DFT results

When the strontium scandium niobium oxide Sr2ScNbO6 (P4/mmm, no. 123) is calculated with PBEsol, the cell volume (10 atoms) is 131.1 Å³ and the volume per atom is 13.11 Å³.
We ran HSE12 on HgMg3STe3 (P3m1, no. 156) and found that its cell volume (8 atoms) is 247.7 Å³.
We ran r2SCAN on intermetallic Pt4Cu (I4/mmm, no. 139) and found that its cell volume is 145.6 Å³ and its number of formula units Z is 2.
We ran PBE on the indium aluminum gallium nitride InAl4GaN6 (Pm, no. 6) and found that its cell volume is 139.7 Å³ and its number of formula units Z is 1.
We ran rev-vdW-DF2 on the tin hydride SnH4 (I-42m, no. 121) and found that its cell volume is 163.0 Å³ and its number of formula units Z is 2.
When the strontium vanadium oxide Sr5V3O13 (P63/m, no. 176) is calculated with r2SCAN, the cell volume is 652.3 Å³, the number of formula units Z is 2 and the volume per atom is 15.53 Å³.
When MgTiBeB6 (P6mm) is calculated with PBE, the cell volume (Z = 1) is 76.14 Å³.
When Ge3O9Sb2 (P63/m, no. 176) is calculated with r2SCAN, the cell volume is 425.0 Å³ and the number of formula units Z is 2.
We ran r2SCAN on baddeleyite-type NOTa and found that its cell volume (12 atoms) is 128.0 Å³.
We ran r2SCAN+rVV10 on the strontium ruthenium oxide Sr2Ru3O8 (C2/m, no. 12) and found that its cell volume (Z = 2) is 355.9 Å³.
When the scandium indium gallium selenide Sc2InGaSe6 (R3, no. 146) is calculated with PBE, the cell volume (hexagonal axes, 30 atoms) is 738.7 Å³.
We ran r2SCAN on O16Po7Pt (C2, no. 5) and found that its cell volume is 1348 Å³, its number of formula units Z is 4 and its volume per atom is 14.04 Å³.